indium(110) on a nickel tungstate (010) substrate; r²SCAN+rVV10 (remark: this method failed a lab check: work of separation); work of separation 0.774 J/m2
NbGa₃(112) on a tungsten trioxide (001) substrate, coincidence cell 2; r²SCAN+rVV10 (remark: this method failed a lab check: work of separation); work of separation 1.33 J/m2
iron diarsenide (101) on a lead zirconate (001) substrate; r²SCAN+rVV10; work of separation 1.17 J/m2; shortest interatomic distance across the interface 1.93 angstrom; interface dipole potential 1.39 eV
strontium sulfide (100) on an indium arsenide (100) substrate; r²SCAN+rVV10; work of separation 0.712 J/m2; shortest interatomic distance across the interface 2.70 angstrom; interface dipole potential -1.43 eV
tantalum dioxide (100) on a β-W(110) substrate; r²SCAN+rVV10; work of separation 2.85 J/m2; shortest interatomic distance across the interface 2.00 angstrom
hafnium tritelluride (001) on a barium orthostannate (001) substrate; r²SCAN+rVV10 (remark: this method failed a lab check: work of separation); work of separation 0.390 J/m2
indium niobate (010) on a chromium sulfide bromide (001) substrate; r²SCAN+rVV10; work of separation 0.26 J/m2; shortest interatomic distance across the interface 3.13 angstrom; interface dipole potential 0.45 eV
P42/mnm FeGa3(101) on P-4m2 InGaSb2(112) [zincblende (110)]; r²SCAN+rVV10; work of separation 1.75 J/m2; shortest interatomic distance across the interface 2.24 angstrom; interface dipole potential 0.17 eV
nickel oxide (100) on a cesium oxide (101̄4) substrate; r²SCAN+rVV10; work of separation 0.841 J/m2; shortest interatomic distance across the interface 2.02 angstrom; interface dipole potential 3.02 eV
ZrNi₃(101̄0) on a Cu₃Al(001) substrate; r²SCAN+rVV10; work of separation 4.15 J/m2; shortest interatomic distance across the interface 2.50 angstrom; contact potential across the interface -0.70 eV
tetragonal hafnium oxide (101) on a CaZn₂As₂(0001) substrate; r²SCAN+rVV10; work of separation 0.790 J/m2; shortest interatomic distance across the interface 2.02 angstrom; interface dipole potential -0.380 eV
P3121 BaZnO2(0001) on P63/mmc MoTe2(0001); r²SCAN+rVV10; work of separation 0.46 J/m2; shortest interatomic distance across the interface 2.81 angstrom; interface dipole potential 0.11 eV
I4/mmm Gd2BiO2(103) on Fm-3m MgO(100); r²SCAN+rVV10 (remark: this method failed a lab check: work of separation); work of separation 0.803 J/m2
SrPd₅(0001) on a ditantalum nitride (0001) substrate; r²SCAN+rVV10; work of separation 5.63 J/m2; shortest interatomic distance across the interface 2.66 angstrom; contact potential across the interface 0.209 eV
titanium(0001) on a Ti₂GaN(0001) substrate; r²SCAN+rVV10; work of separation 4.77 J/m2; shortest interatomic distance across the interface 2.80 angstrom; contact potential across the interface 0.366 eV
GeAsSe(001) on a ferroelectric orthorhombic hafnium oxide (100) substrate; r²SCAN+rVV10; work of separation 0.483 J/m2; shortest interatomic distance across the interface 2.95 angstrom; interface dipole potential -0.856 eV